We ran DD-r²SCANH on ordered Ge0.5Si0.5C (P-4m2, #115) (at 2 GPa) and found that its calculated direct band gap is 2.916 eV.

We ran HSE06 on YAlTe3 (P2_1/m, #11) and found that its calculated direct band gap is 1.739 eV.

Measurements on Cu3N (Pm-3m) find a smallest direct gap of 2.22 eV (film, deposited at N2 flow ratio 0.7, 5.0 Pa, Tauc plot). We ran HISS on Cu3N (Pm-3m) and found that its calculated direct band gap is 2.020 eV.

When InAl4PAs4 (R3m) (+3% biaxial strain in the (0001) plane) is calculated with GW (G₀W₀@r²SCAN), the calculated direct band gap is 1.736 eV.

We ran HSE06 on ordered Si0.5Ge0.5 (P4_122, #91) and found that its calculated direct band gap is 0.983 eV.

We ran DD-RSH-CAM on Li6OTe2 (Fm-3m, #225) and found that its calculated direct band gap is 2.546 eV.

When LuAlTa2O8 (Cmmm) is calculated with LDA, the calculated direct band gap is 2.440 eV.

When LuSi2NbO8 (I-4) (on the lattice of ScSi2NbO8) is calculated with vdW-DF-C09, the calculated direct band gap is 2.758 eV.

When K2LiIrH6 (P-3m1, #164) is calculated with PBEsol0+SOC, the calculated direct band gap is 5.155 eV.

When Cs2Bi2O5 (P1) (-0.75% uniaxial strain along [100]) is calculated with HSEsol, the calculated direct band gap is 2.401 eV.

When RbTlSc2S4 (P-6m2) is calculated with DD-RSH-CAM, the calculated direct band gap is 3.738 eV.

When SrTiIrGa (F-43m) is calculated with HSE03, the calculated direct band gap is 1.394 eV.